tetragonal La4Bi4O3S8F [I-42m, no. 121]
functional: r²SCAN+rVV10
interband ε2 at 0.5 eV: 20
interband ε2 at 0.75 eV: 9.4
interband ε2 at 1 eV: 2.1
interband ε2 at 1.25 eV: 0.67
interband ε2 at 1.5 eV: 0.38
interband ε2 at 2 eV: 8.5

cubic PtCd4 [Im-3m, no. 229]
functional: r²SCAN
interband ε2 at 0.5 eV: 4.7
interband ε2 at 0.75 eV: 1.9
interband ε2 at 1 eV: 8.7
interband ε2 at 1.25 eV: 40
interband ε2 at 1.5 eV: 68
interband ε2 at 2 eV: 26

Ti2Cu2Au [P4/mbm]
functional: r²SCAN
interband ε2 at 3 eV: 12
interband ε2 at 5 eV: 9.6

hexagonal Pa2ZnAl3 [P6_3/mmc, no. 194]
functional: r²SCAN
interband ε2 at 0.5 eV: 139
interband ε2 at 0.75 eV: 100
interband ε2 at 1 eV: 60
interband ε2 at 1.25 eV: 38
interband ε2 at 1.5 eV: 34
interband ε2 at 2 eV: 20

monoclinic Y2Ag2Al3 [C2/m, no. 12]
functional: r²SCAN
interband ε2 at 0.5 eV: 57
interband ε2 at 0.75 eV: 51
interband ε2 at 1 eV: 40
interband ε2 at 1.25 eV: 31
interband ε2 at 1.5 eV: 22
interband ε2 at 2 eV: 16

orthorhombic Ca3Pd3Ge [Cmcm, no. 63]
functional: r²SCAN
interband ε2 at 3 eV: 6.9
interband ε2 at 5 eV: 4.7

monoclinic Y3Cu2Ag4 [C2/m, no. 12]
functional: r²SCAN
interband ε2 at 0.5 eV: 87
interband ε2 at 0.75 eV: 57
interband ε2 at 1 eV: 44
interband ε2 at 1.25 eV: 28
interband ε2 at 1.5 eV: 18
interband ε2 at 2 eV: 9.1

orthorhombic Ca2Pd2Cu [Immm, no. 71]
functional: r²SCAN
interband ε2 at 3 eV: 8.1
interband ε2 at 5 eV: 5.5

tetragonal CoRh2InB [P4/mmm, no. 123]
functional: r²SCAN
interband ε2 at 3 eV: 11
interband ε2 at 5 eV: 7.8

orthorhombic BaSrPdAu [Amm2, no. 38]
functional: r²SCAN
interband ε2 at 3 eV: 7.1
interband ε2 at 5 eV: 4.3

Y2RuCu3Ga4 [P-4m2]
functional: r²SCAN
interband ε2 at 0.5 eV: 79
interband ε2 at 0.75 eV: 75
interband ε2 at 1 eV: 42
interband ε2 at 1.25 eV: 30
interband ε2 at 1.5 eV: 23
interband ε2 at 2 eV: 14

rocksalt ThS
functional: r²SCAN
interband ε2 at 3 eV: 2.8
interband ε2 at 5 eV: 1.5

tetragonal Ni9Ga2Ge [P4/mmm, no. 123]
functional: r²SCAN
interband ε2 at 0.5 eV: 35
interband ε2 at 0.75 eV: 73
interband ε2 at 1 eV: 79
interband ε2 at 1.25 eV: 67
interband ε2 at 1.5 eV: 47
interband ε2 at 2 eV: 25

tetragonal YTiNi [P4/nmm, no. 129]
functional: r²SCAN
interband ε2 at 3 eV: 17
interband ε2 at 5 eV: 8.4

tetragonal CaLaRu2Si2 [P4mm, no. 99]
functional: r²SCAN
interband ε2 at 3 eV: 9.1
interband ε2 at 5 eV: 8.8

EuPb [P4/mmm]
functional: r²SCAN
interband ε2 at 3 eV: 11
interband ε2 at 5 eV: 6.7

orthorhombic Sc3Mg4Al [Immm, no. 71]
functional: r²SCAN
interband ε2 at 0.5 eV: 57
interband ε2 at 0.75 eV: 42
interband ε2 at 1 eV: 42
interband ε2 at 1.25 eV: 37
interband ε2 at 1.5 eV: 32
interband ε2 at 2 eV: 20

Sc2ZnSi2 [P4/mbm]
functional: r²SCAN
interband ε2 at 3 eV: 16
interband ε2 at 5 eV: 11

B2 TmZn
functional: r²SCAN
interband ε2 at 3 eV: 14
interband ε2 at 5 eV: 5.1

hexagonal ScAgZn [P6_3/mmc, no. 194]
functional: r²SCAN
interband ε2 at 3 eV: 7.6
interband ε2 at 5 eV: 7.4

triclinic Pd5Cu2Ag2 [P-1, no. 2]
functional: r²SCAN
interband ε2 at 0.5 eV: 77
interband ε2 at 0.75 eV: 49
interband ε2 at 1 eV: 43
interband ε2 at 1.25 eV: 32
interband ε2 at 1.5 eV: 25
interband ε2 at 2 eV: 17

tetragonal AgSn4Te5 [I4/mmm, no. 139]
functional: r²SCAN+rVV10
interband ε2 at 0.5 eV: 20
interband ε2 at 0.75 eV: 10
interband ε2 at 1 eV: 12
interband ε2 at 1.25 eV: 32
interband ε2 at 1.5 eV: 46
interband ε2 at 2 eV: 45

monoclinic La4SnSbTe2 [P2/m, no. 10]
functional: r²SCAN+rVV10
interband ε2 at 3 eV: 8.5
interband ε2 at 5 eV: 8.6

ScMgBi2 [R3m]
functional: r²SCAN+rVV10
interband ε2 at 0.5 eV: 7.4
interband ε2 at 0.75 eV: 7.6
interband ε2 at 1 eV: 7.8
interband ε2 at 1.25 eV: 9.7
interband ε2 at 1.5 eV: 16
interband ε2 at 2 eV: 18

hexagonal ZrO
functional: r²SCAN
interband ε2 at 0.5 eV: 0.01
interband ε2 at 0.75 eV: 1.4
interband ε2 at 1 eV: 3.2
interband ε2 at 1.25 eV: 4.4
interband ε2 at 1.5 eV: 10
interband ε2 at 2 eV: 22

rhombohedral La3Rh8Sn [R3m, no. 160]
functional: r²SCAN
interband ε2 at 0.5 eV: 82
interband ε2 at 0.75 eV: 61
interband ε2 at 1 eV: 55
interband ε2 at 1.25 eV: 46
interband ε2 at 1.5 eV: 46
interband ε2 at 2 eV: 23

orthorhombic YCu5In7 [Imm2, no. 44]
functional: r²SCAN
interband ε2 at 3 eV: 14
interband ε2 at 5 eV: 5.4

orthorhombic Nb2PtGa [Pmmm, no. 47]
functional: r²SCAN
interband ε2 at 3 eV: 20
interband ε2 at 5 eV: 11

hexagonal Ti5Sn3N [P6_3/mcm, no. 193]
functional: r²SCAN
interband ε2 at 3 eV: 13
interband ε2 at 5 eV: 10

hexagonal Sc3NiAl3Sn2 [P-62m, no. 189]
functional: r²SCAN
interband ε2 at 0.5 eV: 19
interband ε2 at 0.75 eV: 12
interband ε2 at 1 eV: 16
interband ε2 at 1.25 eV: 25
interband ε2 at 1.5 eV: 26
interband ε2 at 2 eV: 17

tetragonal Sc4HfAg3 [P4/mmm, no. 123]
functional: r²SCAN
interband ε2 at 0.5 eV: 62
interband ε2 at 0.75 eV: 47
interband ε2 at 1 eV: 25
interband ε2 at 1.25 eV: 21
interband ε2 at 1.5 eV: 13
interband ε2 at 2 eV: 9.1

tetragonal SrCu3Si [P4/nmm, no. 129]
functional: r²SCAN
interband ε2 at 3 eV: 7.1
interband ε2 at 5 eV: 5.0